Crystal, Space group, Functional, Cell volume V [Å³], Number of atoms in the cell
Ca5Cu2Cd, #140, r2SCAN meta-GGA, 918.1, 32